* MgAgK3Cl6 (R-3m): r2SCAN+rVV10 mean electron effective mass 0.47 electron masses